[r²SCAN+rVV10] C2H8I2N4S2 (C2/c): field gradient Vzz (C) = 2.84 ×10²¹ V/m², field gradient's asymmetry (C) = 0.14, field gradient Vzz (S) = 18.4 ×10²¹ V/m², field gradient's asymmetry (S) = 0.88, quadrupole coupling size (S) = 30.9 MHz, highest NQR line (S) = 17.3 MHz
[r2SCAN] CaPtSb (P-6m2): field gradient Vzz (Ca) = -0.36 ×10²¹ V/m², field gradient's asymmetry (Ca) = 0.00, quadrupole coupling size (Ca) = 0.356 MHz, highest NQR line (Ca) = 0.076 MHz, field gradient Vzz (Sb) = 3.92 ×10²¹ V/m², field gradient's asymmetry (Sb) = 0.00
[r²SCAN+rVV10] Ag2AsAuSe4 (I-4): field gradient Vzz (As) = 0.71 ×10²¹ V/m², field gradient's asymmetry (As) = 0.00, quadrupole coupling size (As) = 5.33 MHz, highest NQR line (As) = 2.67 MHz, field gradient Vzz (Se) = 42.2 ×10²¹ V/m², field gradient's asymmetry (Se) = 0.21
[r2SCAN] NbFe4Zn intermetallic (F-43m): field gradient Vzz (Nb) = 0.00 ×10²¹ V/m², field gradient Vzz (Fe) = -8.28 ×10²¹ V/m², field gradient's asymmetry (Fe) = 0.00, field gradient Vzz (Zn) = 0.00 ×10²¹ V/m²
[r²SCAN+rVV10] CdGeI4 (C2/m): field gradient Vzz (Cd) = 0.26 ×10²¹ V/m², field gradient's asymmetry (Cd) = 0.22, field gradient Vzz (Ge) = 0.42 ×10²¹ V/m², field gradient's asymmetry (Ge) = 0.21, quadrupole coupling size (Ge) = 1.99 MHz, highest NQR line (Ge) = 0.331 MHz
[r²SCAN+U] manganese titanium oxide MnTiO3 (Cmcm): field gradient Vzz (Mn) = -3.24 ×10²¹ V/m², field gradient's asymmetry (Mn) = 0.31, quadrupole coupling size (Mn) = 25.8 MHz, highest NQR line (Mn) = 7.60 MHz, field gradient Vzz (Ti) = -1.56 ×10²¹ V/m², field gradient's asymmetry (Ti) = 0.54
[r2SCAN] Mg6NPSb2 (Fm-3m): field gradient Vzz (N) = 0.00 ×10²¹ V/m²
[r²SCAN+rVV10] Rb3Fe2Se4 (Pnma): field gradient Vzz (Fe) = 7.56 ×10²¹ V/m², field gradient's asymmetry (Fe) = 0.52
[r²SCAN+rVV10] C9H13AgBr2N4S (P-1): field gradient Vzz (Ag) = 3.14 ×10²¹ V/m², field gradient's asymmetry (Ag) = 0.55, field gradient Vzz (S) = 21.8 ×10²¹ V/m², field gradient's asymmetry (S) = 0.64, quadrupole coupling size (S) = 36.6 MHz, highest NQR line (S) = 19.5 MHz
[r²SCAN+rVV10] RbBe2InCl6 (C2/c): field gradient Vzz (Rb) = 3.29 ×10²¹ V/m², field gradient's asymmetry (Rb) = 0.83, quadrupole coupling size (Rb) = 10.6 MHz, highest NQR line (Rb) = 5.88 MHz, field gradient Vzz (Be) = 0.97 ×10²¹ V/m², field gradient's asymmetry (Be) = 0.08
[r²SCAN+U] Bi2CoO8Sb (Cmmm): field gradient Vzz (Bi) = 13.9 ×10²¹ V/m², field gradient's asymmetry (Bi) = 0.01, quadrupole coupling size (Bi) = 142 MHz, highest NQR line (Bi) = 23.7 MHz, field gradient Vzz (Co) = -8.00 ×10²¹ V/m², field gradient's asymmetry (Co) = 0.86
[r2SCAN] CuS2ScSeSr (Cmcm): field gradient Vzz (Se) = -4.36 ×10²¹ V/m², field gradient's asymmetry (Se) = 0.15, field gradient Vzz (S) = 3.08 ×10²¹ V/m², field gradient's asymmetry (S) = 0.50, quadrupole coupling size (S) = 5.18 MHz, highest NQR line (S) = 2.69 MHz